- NdMnPO (space group P4/nmm): DFT (r2SCAN) energy offset ΔE to the next same-spin valence band 0.00 eV
- Ba6EuCl2F12 (space group P-6): DFT (r2SCAN) energy offset ΔE to the next same-spin valence band 0.00 eV
- C18H30CoN8O10 (space group P-1): r2SCAN+rVV10 energy offset ΔE to the next same-spin valence band 0.04 eV, absolute VBM↑–VBM↓ separation 0.40 eV
- K2CoBr4 (space group P2_1/m): r2SCAN+U+rVV10 energy offset ΔE to the next same-spin valence band 0.00 eV
- Tl2NpO4 (space group I4/mmm): DFT (r2SCAN) energy offset ΔE to the next same-spin valence band 0.08 eV
- K2OsCl4F2 (space group I4/mmm): r2SCAN+rVV10 energy offset ΔE to the next same-spin valence band 0.50 eV
- Ca2NpO5 (space group Cmcm): DFT (r2SCAN) energy offset ΔE to the next same-spin valence band 0.76 eV
- Rb4Pa3UO12 (space group Im-3m): DFT (r2SCAN) energy offset ΔE to the next same-spin valence band 1.63 eV, absolute VBM↑–VBM↓ separation 1.59 eV